First-principles data

Calculations on Pd$_2$Co$_2$Sr$_3$BaN$_2$ (Fmmm, no. 69) (-0.5% (010) biaxial strain) with PET-MAD-S 1.6 (machine-learned potential) yield a cell volume per atom of 20.6 Å³/atom.
With r2SCAN, we obtain for GeSi3 (I-42d) a shear modulus of 66 GPa and a tensile modulus of 160 GPa.
Calculations on the Sr-Zn-Al compound Sr$_3$Zn$_2$Al$_7$ (R-3m, no. 166) with r2SCAN yield a zz component of the Zn electric-field-gradient tensor in its principal axis system of -3.59 ×10²¹ V/m², an asymmetry parameter of the electric field gradient at Zn of 0.00, an abs(C$_Q$) for Zn of 10.6 MHz and a frequency of the uppermost Zn NQR line of 3.17 MHz.
With r2SCAN, we obtain for the Ba-Au-Zn-In compound Ba$_2$Au$_4$ZnIn$_3$ (P-4m2, no. 115) an occupation n_5s per In atom of 1.5, an occupied In 5s band center relative to the Fermi level of -5.48 eV, an occupation n_5p per In atom of 2.6 and an occupied In 5p band center relative to the Fermi level of -2.63 eV.